Calculated properties

Task: estimate the the RPA on a reaction (on r2SCAN's orbitals) result for TaIrSi (Pnma).
Answer: exothermicity of N2 uptake (RPA) 2.99 eV per molecule